Computed values

monoclinic holmium tantalum carbide (Ho2Ta2C3) [C2/m] by r2SCAN (remark: 4f moments left out) -> net moment 0.0 μB per atom
triclinic silver copper oxide (Ag3CuO6) [P1] by r²SCAN+U -> net moment 0.0 μB per atom
cubic copper manganese oxide (Cu6MnO8) [Fm-3m] by r²SCAN+U -> net moment 0.2 μB per atom
monoclinic Ba-Pd-Cu compound Ba4PdCu [P2/m] by r²SCAN+rVV10 -> net moment 0.1 μB per atom
LuAP (AlLuO3) by r²SCAN+rVV10 -> net moment 0.0 μB per atom
cubic Ta-Nb-Re compound Ta2NbRe [Fm-3m] by r2SCAN -> net moment 0.0 μB per atom
trigonal potassium plutonium vanadium chloride (KPuVCl6) [P-31c] by r²SCAN+U -> net moment 0.0 μB per atom
monoclinic thallium gallium chromium telluride (Tl3GaCr2Te6) [C2/m] by r²SCAN+rVV10 -> net moment 0.5 μB per atom
hexagonal Li-Pt compound LiPt4 [P6_3/mmc] by r2SCAN -> net moment 0.0 μB per atom
monoclinic Ce4La12OTe31 [Cm] by r2SCAN (remark: the magnetic order is undecided) -> net moment 0.0 μB per atom
Sc3Si2 [P4/mbm] by r2SCAN (remark: the magnetic order is undecided) -> net moment 0.1 μB per atom
KSr2Ti2OsO9 [P21/m] by r²SCAN+U -> net moment 0.0 μB per atom
orthorhombic Sc-Mg-Co compound Sc2Mg3Co2 [Cmmm] by r2SCAN -> net moment 0.0 μB per atom
orthorhombic scandium tin oxide (Sc2SnO4) [Pnma] by r2SCAN -> net moment 0.0 μB per atom
tetragonal Nb2CuLaO7Br [P4/mmm] by r2SCAN -> net moment 0.0 μB per atom
NaLiRhCl6 [P-31c] by r2SCAN -> net moment 0.1 μB per atom
MgHf2CoIr2Al2 [P-4m2] by r2SCAN -> net moment 0.0 μB per atom
orthorhombic Fe-In-Sn-Pb compound Fe3InSnPb [Amm2] by PBEsol -> net moment 0.9 μB per atom
rhombohedral manganese tungsten oxide (Mn3WO6) [R-3] by r²SCAN+rVV10 -> net moment 0.0 μB per atom
TiCrIrZn [F-43m], -3% uniaxial strain along [001] by WC -> net moment 0.7 μB per atom
monoclinic CuAg2GeO4 [C2/m] by r²SCAN+U (remark: the magnetic order is undecided) -> net moment 0.1 μB per atom
tetragonal Ni-Pd-Hg compound NiPd4Hg3 [P4/mmm] by r2SCAN (remark: the magnetic order is undecided) -> net moment 0.0 μB per atom
cubic TbPo [Fm-3m] by r2SCAN -> net moment 2.9 μB per atom
Ti2VIr [Ama2] by r2SCAN -> net moment 0.0 μB per atom